DFT results

* tetragonal Te4Zr [P4/mcc]: r2SCAN+rVV10 total magnetization 0.00 μB per formula unit
* cubic La3S4 [I-43d]: r2SCAN+rVV10 total magnetization 0.00 μB per formula unit